First-principles data

compound	space group	theory	result
tetragonal Nb<sub>2</sub>AuAl	I4/mmm, No. 139	DFT (r2SCAN)	unit cell volume (8 atoms) 134.5 Å³
K3Cu3Th2S7	Cmcm	PBE0	unit cell volume 1439 Å³; number of formula units Z 4